Computed values

When cubic Ni₄SnSe₈ (F-43m) is calculated with r2SCAN, the unit-cell volume (Z = 4) is 1113 Å³.

When C2H2N2O (Pnma) is calculated with PBEsol+D4, the unit-cell volume is 308.7 Å³, the number of atoms in the cell is 28 and the volume per atom is 11.03 Å³.

We ran r2SCAN+U on rhombohedral NaNi₂IO₆ (R3) and found that its cell volume V (hexagonal axes, Z = 3) is 333.9 Å³.

When monoclinic Sn₂Ge₃Si (Cm) is calculated with HSE06, the unit cell volume (12 atoms) is 312.2 Å³.

We ran PET-MAD-S 1.6 (machine-learned potential) on orthorhombic Mg₅BeNiS₈ (Immm) and found that its volume of the unit cell (30 atoms) is 523.8 Å³ and its volume per atom is 17.46 Å³.

We ran r2SCAN+rVV10 on RuTe2 (P-3m1) and found that its cell volume is 71.70 Å³ and its number of atoms in the cell is 3.

When tetragonal terbium tetraboride (TbB₄) (P4/mbm) is calculated with vdW-DF-cx, the unit cell volume (20 atoms) is 202.4 Å³.

When triclinic ZrTiMoO₆ (P1) is calculated with SevenNet-l3i5 (machine-learned potential), the volume of the conventional unit cell (9 atoms) is 99.78 Å³.